{"formula": "Hf₂NbIn", "sg": "Cmcm", "xc": "DFT (r2SCAN)", "volume of the unit cell [Å³]": 329.9, "number of formula units Z": 4}
{"formula": "AlFe2Si", "sg": "Fm-3m", "xc": "DFT (r2SCAN)", "volume of the unit cell (16 atoms) [Å³]": 173.0, "volume per atom [Å³]": 10.81}
{"formula": "Sr2Cu2CdTiS6", "sg": "P21/c", "xc": "DFT (r2SCAN)", "volume of the unit cell [Å³]": 479.0, "number of atoms in the cell": 24}
{"formula": "AgZnGaS3", "sg": "C2221", "xc": "hybrid DFT (HSE06)", "volume of the unit cell [Å³]": 506.6, "number of atoms in the cell": 24}
{"formula": "HgZn5S3Te3", "sg": "P3m1", "xc": "DFT (r2SCAN)", "volume of the unit cell [Å³]": 299.4, "number of formula units Z": 1}
{"formula": "Pb₂Sn₄Zn₂SeS₇", "sg": "P1", "xc": "PET-OMAD-S (machine-learned potential)", "volume of the unit cell [Å³]": 389.1, "number of atoms in the cell": 16}
{"formula": "CsCl-type AgLi", "xc": "AM05", "volume of the unit cell (Z = 1) [Å³]": 30.02}
{"formula": "BaSm₂ZnO₅", "sg": "Pnma", "xc": "r2SCAN+D3", "volume of the unit cell (36 atoms) [Å³]": 519.8}
{"formula": "Co₁₀Ni₃Si₃₀", "sg": "R3̄m", "xc": "DFT (r2SCAN)", "volume of the unit cell (hexagonal axes, Z = 3) [Å³]": 1695}
{"formula": "TaNb3C2N2", "sg": "P3m1", "xc": "DFT (r2SCAN)", "volume of the unit cell (8 atoms) [Å³]": 89.38, "volume per atom [Å³]": 11.17}
{"formula": "AgCo₂", "sg": "P3̄m1", "xc": "DFT (r2SCAN)", "volume of the unit cell [Å³]": 39.25, "number of atoms in the cell": 3, "volume per atom [Å³]": 13.08}
{"formula": "CuS", "sg": "R-3m", "xc": "DFT (PBEsol)", "volume of the unit cell (hexagonal axes) [Å³]": 199.8, "number of atoms in the cell": 12}
{"formula": "Mg₂V₂O₇", "sg": "C2/m", "xc": "DFT (r2SCAN)", "volume of the unit cell [Å³]": 264.9, "number of atoms in the cell": 22}
{"formula": "Cs₂SnCl₃I₃", "sg": "R3m", "xc": "DFT (PBE)", "volume of the unit cell (hexagonal axes, 27 atoms) [Å³]": 1162, "volume per atom [Å³]": 43.03}
{"formula": "Zr₄Mo₄Al₃Ga", "sg": "Amm2", "xc": "DFT (r2SCAN)", "volume of the unit cell [Å³]": 434.4, "number of atoms in the cell": 24}
{"formula": "MgAg₂GeSe₄", "sg": "Fmm2", "xc": "MACE-MPA-0 (machine-learned potential)", "volume of the unit cell (32 atoms) [Å³]": 858.5, "volume per atom [Å³]": 26.83}
{"formula": "SiC", "sg": "P6̄m2", "xc": "DFT (PBE)", "volume of the unit cell [Å³]": 18.64, "number of atoms in the cell": 2}
{"formula": "FeSi-type MnSi", "xc": "optB86b-vdW", "volume of the unit cell (Z = 4) [Å³]": 91.28}
{"formula": "ZnAl₂S₄", "sg": "I4̄", "xc": "DFT (r2SCAN)", "volume of the unit cell (14 atoms) [Å³]": 291.6}
{"formula": "AgGaSe₂", "sg": "Pna2₁", "xc": "SevenNet-0 (machine-learned potential)", "volume of the unit cell [Å³]": 414.3, "number of formula units Z": 4}
{"formula": "Fe₃Co₂Pt", "sg": "P3̄m1", "xc": "DFT (PBE)", "volume of the unit cell (Z = 1) [Å³]": 75.38, "volume per atom [Å³]": 12.56}
{"formula": "Cs₂AlF₅", "sg": "P4/mmm", "xc": "DFT (LDA)", "volume of the unit cell (8 atoms) [Å³]": 147.9}
{"formula": "PdPt₅", "sg": "P4/mmm", "xc": "DFT (r2SCAN)", "volume of the unit cell [Å³]": 91.38, "number of formula units Z": 1}
{"formula": "Cu₂GeTe₃", "sg": "Cm", "xc": "PET-MAD-S 1.6 (machine-learned potential)", "volume of the unit cell [Å³]": 322.5, "number of atoms in the cell": 12}